Crystal; Symmetry; Method; Reflectance at 450 nm [%]; Reflectance at 550 nm [%]; Reflectance at 633 nm [%]; Reflectance at 650 nm [%]
Ti6CN3; P21/m, No. 11; DFT (r2SCAN); 46; 51; 53; 53
Fe2RhGa; F-43m; DFT (r2SCAN); 47; 55; 63; 63
zirconium oxide (Zr6O); P-31c, No. 163; DFT (r2SCAN); 58; 59; 58; 58
Mn2FeNiN; P4/mmm; DFT (r2SCAN); 44; 46; 47; 47
Pt-In-Bi compound PtInBi; F-43m, No. 216; DFT (r2SCAN); 55; 59; 57; 57
La-Co-Ru compound La8CoRu2; C2/m, No. 12; DFT (r2SCAN); 54; 56; 60; 60
Ca-Y-Pd compound CaYPd2; Fm-3m, No. 225; DFT (r2SCAN); 38; 55; 68; 70
W-Rh-Cu compound WRh2Cu; Pmmn, No. 59; DFT (r2SCAN); 60; 58; 60; 59
Mg-Ti-Ru-Ir compound MgTiRuIr; F-43m, No. 216; DFT (r2SCAN); 56; 46; 50; 51
W-Ru-Pd compound WRuPd; Cmcm, No. 63; DFT (r2SCAN); 59; 61; 62; 62
cobalt silicide (CoSi); P21/c, No. 14; DFT (r2SCAN); 44; 47; 48; 48
Mg-Zn-Al compound MgZnAl3; P21/m, No. 11; DFT (r2SCAN); 86; 85; 84; 84
Zr2Pt9Sb; P4/mmm; DFT (r2SCAN); 58; 56; 57; 57
SrCo2P2N; I4/mmm; DFT (r2SCAN); 30; 29; 31; 32
Sc-Mg-Ir-Pt compound ScMgIrPt; F-43m, No. 216; DFT (r2SCAN); 46; 60; 67; 69
titanium palladium gallium nitride (Ti6PdGaN2); Fm-3m, No. 225; DFT (r2SCAN); 46; 59; 57; 57